First-principles data

crystal & space group & case & theory & remark & result & measured \\
\hline
BaO$_{12}$Sr$_3$Zr$_4$ & #6 & - & r²SCAN & - & bulk modulus 158 GPa & - \\
LaMg$_3$Sb$_3$ & #148 & - & r2SCAN+rVV10 & - & nearest neighbours (Mg–Sb) 2.84 Å; nearest neighbours (La–Sb) 3.26 Å & - \\
Ti$_3$Cd on an a-ZrO$_2$ substrate & - & - & r2SCAN with HSE06 band edges & a learned potential made the glass; doubtful & hole barrier 4.21 eV & - \\
BaIn$_6$La$_5$ & #10 & - & r²SCAN & - & permittivity at 633 nm (ε1) -3.8; permittivity at 633 nm (ε2) 24 & - \\
BaAgPdF6 & P1 & - & r²SCAN & - & highest phonon frequency 560 cm-1; highest longitudinal phonon frequency at gamma 559 cm-1; mean phonon frequency 215 cm-1; Debye temperature of the mean phonon frequency 413 K; widest phonon gap 89 cm-1; zero point energy 40.0 meV/atom & - \\
NbNi$_{14}$Si & #123 & - & r²SCAN & - & mean Bader basin volume (Nb) 11.8 Å³; mean Bader basin volume (Ni) 10.8 Å³; mean Bader basin volume (Si) 11.3 Å³ & - \\
Cr$_2$B (dichromium boride) & #140 & - & r²SCAN & - & shear modulus 205 GPa; Young's modulus 505 GPa; Poisson ratio 0.23; density 6.88 g/cm³; hydrostatic bulk modulus 314 GPa; universal anisotropy index 0.09 & density = 6.53 g/cm³ (CuAl2 type, theoretical (X-ray) density) \\
Co$_{23}$Hf$_6$ & #225 & - & r²SCAN & - & states at the Fermi level per eV per atom of its element (Hf 5d) 0.55; states at the Fermi level per eV per atom of its element (Co 3d) 0.62 & - \\
AlCaCu & #189 & - & r²SCAN & - & reflectance (450 nm) 48 %; reflectance (550 nm) 64 %; reflectance (633 nm) 55 %; reflectance (650 nm) 57 % & - \\
cubic perovskite KO$_3$U & - & - & r2SCAN+U & - & longitudinal sound speed 5.98 km/s; transverse sound speed 3.26 km/s; mean sound speed 3.64 km/s; Debye temperature 430 K; minimum lattice thermal conductivity 1.1 W/(m K) & - \\
C$_{17}$H$_{17}$ClN$_2$O$_3$ & #2 & oxygen-site vacancy, Wyckoff 2i, x = 0.36, y = 0.1, z = 0.65, at equilibrium with the decomposition phases & r2SCAN+rVV10 with HSE06 band edges & Its formation energy is below zero at every Fermi level, so either the crystal takes up this defect in bulk, or a competing phase that would limit it isn't listed & formation energy with Fermi level at valence band top (charge 0) -0.43 eV; formation energy with Fermi level at valence band top (charge -1) 2.46 eV; formation energy with Fermi level at valence band top (charge -2) 5.91 eV & - \\
S$_8$Ta$_2$VW & #156 & - & r2SCAN+rVV10 & doubtful & net moment 0.1 μB per atom & - \\
Co$_3$GeZn$_2$ & #12 & - & r²SCAN & - & volume 12 Å³ per atom & - \\
Al$_3$Mg$_2$Pd$_2$ & #12 & - & r²SCAN & - & wavelength (dip in reflectance) 390 nm; reflectance (dip in reflectance) 54 % & - \\
Na2YScTe4 & P2/m & - & r2SCAN+rVV10 & - & energy above hull 8 meV/atom; cohesive energy 4.09 eV/atom; density 4.81 g/cm³; formation energy with spin-orbit coupling -1.477 eV/atom & - \\
MgTiAg4 & Cmmm & - & LDA & - & density of states within about 0.2 eV of the Fermi level 0.504 states/eV per atom & - \\
C$_2$K$_3$O$_6$ & #58 & - & r²SCAN & - & volume 17 Å³ per atom & - \\
Ra5Nb4O15 & P-3m1 & - & r²SCAN & - & energy of formation -3.1 eV per atom & - \\
OPb$_2$Se & #122 & - & WC & - & lowest optical phonon at the zone centre (negative if imaginary) -32.71 cm⁻¹ & - \\
F$_2$O$_2$Sn$_3$ & #62 & - & r2SCAN+rVV10 & - & mean electron mass 1.10 electron masses & - \\
Cs$_2$H$_7$Mg$_2$Na & #139 & - & r2SCAN+rVV10 & - & hole mass (in the ab plane) 0.81 m_e; hole mass (along c) 4.6 m_e & - \\
CaNiPt & Imma & - & r²SCAN & - & permittivity at 633 nm (ε1) -6.3; permittivity at 633 nm (ε2) 16 & - \\
F$_6$NS$_2$Sb & #12 & - & r2SCAN+rVV10 & - & mean Bader basin volume (Sb) 8.1 Å³; mean Bader basin volume (N) 13.8 Å³; mean Bader basin volume (S) 22.4 Å³; mean Bader basin volume (F) 15.5 Å³ & - \\
tetragonal yttrium iridium platinum germanide YIrPtGe2 & P4/nmm, #129 & - & r²SCAN & elastically unstable & elastic constant (C11) 202 GPa; elastic constant (C12) 110 GPa; elastic constant (C13) 149 GPa; elastic constant (C33) 229 GPa; elastic constant (C44) 41.6 GPa; elastic constant (C66) -10.1 GPa & - \\
F$_6$HfPd (01$\bar{1}$2) & #148 & F-terminated, with 2 F beneath & r²SCAN & - & outer atoms move out from slab middle (F) -0.07 Å & - \\
CaZn$_2$ & #74 & - & r²SCAN & - & plasma energy 4.7 eV; root mean square Fermi speed 0.62 ×10⁶ m/s; states of both spins at Fermi level 0.45 per eV per atom; electron phonon coupling lambda 0.38; transport electron phonon coupling 0.39; phonon energy below which half of the transport coupling lies 13 meV & - \\
Er$_2$SeTe & #166 & - & r2SCAN+rVV10 & - & shear modulus 33 GPa; Young's modulus 86 GPa & - \\
Cd$_2$F$_9$HgTl$_3$ & #164 & - & HSE06 & - & calculated band gap 4.7 eV & - \\
AsFeZr & #62 & - & r²SCAN & - & volume 16 Å³ per atom & - \\
AsBrZn$_2$ (100) & #33 & - & r2SCAN+rVV10 & - & surface energy 0.4 J/m² & - \\
CuGaSeTe (11$\bar{1}$) & #9 & Cu-terminated, with Se beneath, from the bulk band edges & r2SCAN+rVV10 & - & surface ionization energy 4.8 eV & - \\
CLa$_4$STe$_2$ & #10 & - & r2SCAN+rVV10 & - & states at Fermi level with spin-orbit coupling 0.37 per eV per atom & - \\